KLaSi(CN2)4 (space group P21212) by DFT-r2SCAN => RMS atomic displacement (K, a axis, 298 K) 0.132 Å, rms displacement of K along the b axis at 298 K 0.183 Å, u_rms of K along c at 298 K 0.215 Å, RMS atomic displacement (La, a axis, 298 K) 0.098 Å, rms displacement of La along the b axis at 298 K 0.078 Å, u_rms of La along c at 298 K 0.085 Å
orthorhombic Al₄CO₄ (space group No. 36), substitutional Mg impurity at the Al site, 4a position with (x, y, z) = (0, 0.06, 0) by DFT-HSE06 (remark: further charges may be stable) => (1+/0) thermodynamic transition level above the valence band edge 0.21 eV, (1+/0) thermodynamic transition level below the conduction band edge 4.98 eV, (0/1-) thermodynamic transition level above the valence band edge 2.05 eV, (0/1-) thermodynamic transition level below the conduction band edge 3.14 eV